Simulation summary

compound	symmetry	case	method	remark	specific surface energy [J/m^2]
Pt2AsP3	Pm	(110) facet	r²SCAN+rVV10	-	1.43
Cu2CdSnSeS3	Cm	(100) facet	r²SCAN+rVV10	may be polar	0.62
Cd2Cr3IrS8	P4332	(111) facet	r2SCAN	may be polar	1.07
CsCl-type YbPd	-	(110) facet, top layer YbPd, then YbPd	r2SCAN	-	0.96
ScBP2	I-42d	(001) surface	r2SCAN	perhaps lowered by a distortion	0.81
Cs8CrO5(N3)3F	C2	(130) surface, no spin	r2SCAN	-	0.16
TlTe	Fm-3m	(311) facet	r2SCAN	-	0.25
Ta4N5	I4/m	(001) facet, top layer Ta4N5, then Ta4N5	r2SCAN	-	1.53